According to r²SCAN, orthorhombic La2BeO4 (No. 62) has a unit cell volume (Z = 4) of 427.8 Å³.
At the r2SCAN+U+rVV10 level, RbBa2CrCl8 (P-1) shows a unit cell volume (12 atoms) of 335.9 Å³.